First-principles data

Task: estimate the r²SCAN result for cotunnite HfO₂.
Answer: mean linear CTE at room temperature 8.4 ×10⁻⁶ K⁻¹, linear thermal expansivity α averaged over the range 300–1000 K 9.7 ×10⁻⁶ K⁻¹, full-QHA average linear expansion coefficient α at room temperature 8.9 ×10⁻⁶ K⁻¹, mean Gruneisen coefficient γ(300 K) 1.91, thermal pressure coefficient at room temperature 6.0 MPa/K and zero-point lattice expansion ΔV/V 0.69 % of volume
Experimentally, HfO2 (phase not stated) has a linear thermal expansion coefficient of 6.45 10⁻⁶/K (293 to 1973 K).

Q: What does r2SCAN+rVV10 give for Nb₂IrS₆ (C2/m)?
A: The L* value is 65, the CIE 1976 a* coordinate is -3, the b* is -4 and the CIELAB chroma C* is 5.

Task: estimate the MGGAC result for Mn₂Ga₃ (P4/m) (ISPIN = 1).
Answer: density of states N(E) averaged over approximately EF ± 0.4 eV 1.011 states/eV per atom

Task: estimate the r²SCAN result for Ca₅Nb₄O₁₅ (P3̄m1).
Answer: hole effective mass in the ab plane 2.8 m0 and effective mass of holes in the c direction 5.7 m0

Q: What does r²SCAN give for CaAu₂In₃ (Pmc2₁)?
A: The theoretical band gap Eg is 0.00 eV.

Q: What does r²SCAN give for Pd₆PtAu (C2/m)?
A: The stiffness coefficient c11 is 261 GPa, the stiffness coefficient c12 is 166 GPa, the stiffness coefficient c13 is 140 GPa, the stiffness coefficient c22 is 236 GPa, the stiffness coefficient c23 is 169 GPa and the stiffness coefficient c33 is 256 GPa.

Task: estimate the r2SCAN+rVV10 result for C₈H₁₇N₅O₅Zn (C2).
Answer: first-neighbor distance r(O–H) 0.98 Å, first-neighbor distance r(C–H) 1.09 Å, first-neighbor distance r(C–O) 1.24 Å, first-neighbor distance r(N–N) 1.30 Å, first-neighbor distance r(C–N) 1.33 Å and first-neighbor distance r(Zn–O) 1.97 Å

Task: estimate the r2SCAN+rVV10 result for hexagonal CuS.
Answer: magnetic moment 0.00 μ_B/atom